Computed values

Sr$_4$RhPd [No. 15] / r2SCAN / formation energy -0.33 eV per atom